DFT results

Cl6 Cu1 Na1 Np1 [P-31c] by r²SCAN+U+rVV10 => Cu–Cl nearest-neighbor distance 2.54 Å, Np–Cl nearest-neighbor distance 2.61 Å, Na–Cl nearest-neighbor distance 2.76 Å
VFe2Ni6 [C2/m] by r²SCAN => Fe–Ni nearest-neighbor distance 2.45 Å, minimum Ni–Ni interatomic distance 2.48 Å, V–Ni nearest-neighbor distance 2.50 Å
Bi1 O9 Ta3 [P2_1/m] by r²SCAN => Ta–O nearest-neighbor distance 1.84 Å, Bi–O nearest-neighbor distance 2.41 Å
Al1 Cu1 V1 Zn1 [P4mm] by r²SCAN => Cu–Al nearest-neighbor distance 2.56 Å, Cu–Zn nearest-neighbor distance 2.57 Å, minimum V–V interatomic distance 2.71 Å